{"compound": "InNiO3", "space_group": "P63/mmc", "method": "r²SCAN", "ρ [g/cm³]": 6.61, "decomposition energy (negative if stable) [meV/atom]": 89, "cohesive energy of the solid [eV atom⁻¹]": 4.49, "total density of states (TDOS) at EF [per eV per atom]": 0.03}
{"compound": "NiPt2Y3", "system": "film, in (110) orientation,, t_film ≈ 12 Å, surface ∥ parent {110}_cubic", "method": "SG4", "WF [eV]": 3.17}
{"compound": "Au6Hg2Pt3Zn", "space_group": "Cmm2", "method": "PBEsol", "frequency of the lowest Γ-point optical mode (negative values denote imaginary frequencies) [1/cm]": 47.03}
{"compound": "CsDyS4", "space_group": "P4/nbm", "system": "hydrogen at an interstitial site", "method": "DD-RSH-CAM", "remark": "4f levels left out", "transition level (−/+) above Ev [eV]": 0.76, "transition level (−/+) below Ec [eV]": 1.77}
{"compound": "FeLa2LiO6", "space_group": "R-3", "system": "titanium atom occupying an iron lattice site, 1 out of 4", "method": "r2SCAN+rVV10", "remark": "not the ground state", "ΔE_sub [eV]": -3.83}
{"compound": "LiNbO2", "space_group": "P63/mmc", "system": "oxygen monovacancy, under the most favorable growth conditions for the defect", "method": "r2SCAN with HSE06 band edges", "formation energy ΔEf with the Fermi level at the center of the bandgap [eV]": 0.95}
{"compound": "Cu2Gd2Tl", "space_group": "Cmmm", "method": "r²SCAN", "L*": 76, "a* value": -1, "b* coordinate in CIELAB colour space": 3, "chroma C*": 4}
{"compound": "AgBr5K2Mg", "space_group": "Cmc21", "method": "r2SCAN+rVV10", "energy separation between the two highest valence bands [eV]": 0.00}
{"compound": "Cs2HO3", "space_group": "Fmmm", "method": "r²SCAN", "distance to the convex hull [meV/atom]": 33, "cohesive energy of the solid [eV atom⁻¹]": 3.18, "ρ [g/cm³]": 4.24}
{"compound": "GePt2SnZr2", "space_group": "Pm", "method": "r²SCAN", "average atomic basin volume of zirconium from Bader analysis [Å3]": 14.4, "average atomic basin volume of platinum from Bader analysis [Å3]": 26.0, "average atomic basin volume of tin from Bader analysis [Å3]": 22.7, "average atomic basin volume of germanium from Bader analysis [Å3]": 20.2}
{"compound": "Hg6S3Se2Te", "space_group": "P3m1", "method": "MACE-MPA-0 (machine-learned potential)", "frequency of the lowest Γ-point optical mode (negative values denote imaginary frequencies) [1/cm]": 15.96}
{"compound": "AlAsO4", "space_group": "F-43m", "method": "r2SCAN-L", "CBM effective mass [mₑ]": 0.53}